Computed values

Sn4SSe2Te in P4/mmm, No. 123 / r2SCAN / density: 5.890 g/cm3 / average nearest-neighbor distance ⟨d_NN⟩: 2.949 Å / lattice parameter a: 4.300 Å / c lattice constant: 12.08 Å / average nearest-neighbor distance at the 6-coordinate Sn site: 3.035 Å
InSb2AlP3As in Amm2 / HSE06 / calculated energy gap: 0.00 eV
SnAgEr in P63mc, No. 186 / r2SCAN / shear elastic modulus: 45.9 GPa / E-modulus: 116 GPa / negative ratio of transverse to axial strain: 0.26 / density: 9.40 g/cm3 / B: 79.4 GPa / universal anisotropy index (5G_V/G_R + K_V/K_R − 6): 0.19
Y2SiO5(11-1) with a Cs2PtC2(11-20) overlayer / r2SCAN+rVV10 / W_sep: 1.09 J m⁻² / shortest distance across the interface: 2.58 Å / dipole-induced potential shift at the interface: -0.696 eV
Pb4GeTe5 in I4/mmm, No. 139, on the lattice of Pb4SnTe5 / HSE06 / calculated smallest valence-to-conduction band gap at the same k-point: 1.221 eV
WZnSrBaO6 in F-43m, No. 216 / r2SCAN / mean ε_∞: 4.47
CsNaCdO2 in C2/c / PBEsol / heat of formation: -1.21 eV per atom
BaAgCuCl5 in C2/c / r2SCAN+rVV10 / magnetic moment: 0.00 Bohr magnetons per atom
EuMnFeCmO6 in F-43m, No. 216 / r2SCAN+U / calculated band gap including spin-orbit coupling: 0.00 eV
InPO4 in C2221, No. 20 / r2SCAN / electron effective mass for density of states calculations: 0.50 mₑ / effective density of states at the conduction band edge at room temperature: 8.8e+18 cm^-3 / energy separation between the two lowest conduction bands: 1.90 eV / effective hole mass: 6.0 mₑ / m_h* (DOS): 8.5 mₑ / N_v at room temperature: 6.2e+20 cm^-3
Ca2LaMg2 in Cmcm / r2SCAN / maximum ρλ over the transport axes: 65.5 ×10⁻¹⁶ Ω m² / spin polarisation of the current: 3 %
C2/m Pt3Si(10-1) on Cmce P(010) / r2SCAN+rVV10 (remark: this method failed a lab check: work of separation) / W_sep: 1.46 J m⁻²
ZnScGe2 in I4/mmm, No. 139 / r2SCAN / absorptive part ε_2 of the interband dielectric function averaged from 800 to 2500 nm: 44
GeV2O4F2 in Pnma, (010) surface, ending in F over VO / r2SCAN+U / surface relaxation Δz of the outer F atoms (relative to the slab center, outward positive): 0.90 Å
BiLaLi2Te4 in P2/m, No. 10, on the lattice of Li2YBiTe4 / BEEF-vdW / calculated smallest valence-to-conduction band gap at the same k-point: 1.515 eV
Au4KCs3 in Pm-3m, No. 221 / mBJ / reciprocal of the direction-averaged inverse hole effective mass: 0.690 mₑ
V2Na4O7 in P212121, No. 19 / r2SCAN / heat of formation: -2.41 eV per atom; vs experimental value: V2Na4O7 (hexagonal): formation enthalpy = -2919 kJ/mol (298 K)
CoCdS2 in R3m, No. 160 / r2SCAN / largest atom-resolved magnetic moment: 2.35 μ_B / spontaneous magnetization: 0.00 T / energy of the lowest non-ferromagnetic order relative to the ferromagnetic state: -82 meV per magnetic atom
Al4Pt3IrSr2 in P-4m2, No. 115, neutral point defect Ir_i, 30-atom cell, from the pure elements / vdW-DF-C09 (remark: doubtful: it includes the strain energy of another functional's geometry) / formation energy: 1.99 eV
ZnGeP2(101) with a CuInS2(101) overlayer, lattice match 2 / r2SCAN+rVV10 / W_sep: 1.19 J m⁻² / minimum film–substrate interatomic distance: 2.18 Å / dipole-induced energy shift at the interface: 0.22 eV
Pt5Rh in C2/m, No. 12, +3.6% uniaxial strain along [100] / HSE06 / lowest Γ-point phonon frequency excluding acoustic modes (imaginary reported as negative): 80.89 cm-1
BaZrO3(100) with a BaMgF4(010) overlayer, lattice match 2 / r2SCAN+rVV10 / W_sep: 0.882 J m⁻² / shortest distance across the interface: 2.24 Å / dipole-induced potential shift at the interface: 0.299 eV
PuCaF6 in Fm-3m, No. 225 / HSE06 / calculated energy gap: 4.07 eV
Mg15Sc2La2 in R-3m, No. 166 / r2SCAN / heat of formation: -0.05 eV per atom